First-principles data

Within DFT (PBEsol), ordered In0.5Ga1.5SbBi (space group C2) is found to have a volume of the unit cell (16 atoms) of 502.7 Å³ and a volume per atom of 31.42 Å³.
SrPbSiGeO6 (space group Pmmm) was studied in MACE-MPA-0 (machine-learned potential), where its volume of the unit cell (Z = 1) equals 110.7 Å³.
Within DFT (PBEsol), TiRuC (space group Pmn21) is found to have a volume of the conventional unit cell (6 atoms) of 69.83 Å³.
Within AM05, WSn2 (space group P6222) (remark: doubtful) is found to have a conventional cell volume (Z = 3) of 171.1 Å³.
Within r2SCAN meta-GGA, Na5Ca2SF2 (space group P-3m1) is found to have a volume of the unit cell (10 atoms) of 276.5 Å³.
In2GaP3 (space group I-4m2) was studied in DFT (PBEsol), where its volume of the conventional unit cell (12 atoms) equals 282.5 Å³.
Within DFT (PBEsol), Ba2TaMnO6 (space group Fm-3m) (remark: not the ground state) is found to have a volume of the unit cell (40 atoms) of 520.2 Å³.
Within r²SCAN+rVV10, C23H19N3S2 (space group C2) is found to have a volume of the conventional unit cell of 917.4 Å³ and a number of formula units Z of 2.
Within rev-vdW-DF2, Li4H3 (space group P-3m1) is found to have a unit cell volume of 67.34 Å³ and a number of formula units Z of 1.
FeNi14P (space group P4/mmm) was studied in r2SCAN meta-GGA, where its unit cell volume equals 168.8 Å³ and its number of formula units Z equals 1.
C14H12F2N2O3 (space group P-1) was studied in r²SCAN+rVV10, where its unit-cell volume equals 631.0 Å³ and its number of formula units Z equals 2.
Ba4CdO5 (space group I4/mmm) was studied in WC, where its volume of the unit cell (20 atoms) equals 387.3 Å³ and its volume per atom equals 19.36 Å³.